1. ordered W0.5Mo0.5Se2 in P-3m1, neutral vacancy on the Mo sublattice (V_Mo), calculated in a cell of 36 atoms: rev-vdW-DF2 (remark: doubtful: the moment doesn't fit the electron count, so bands are partly filled on this k-mesh) net spin moment of the cell 0.693 μB, largest spin moment on one atom 0.112 μB
2. ordered Cs0.75Na0.25Cl in Pm-3m: DFT-PBEsol mean electronic relative permittivity 2.492, long-wavelength refractive index (mean over directions) 1.579, birefringence (extraordinary less ordinary index) 0.000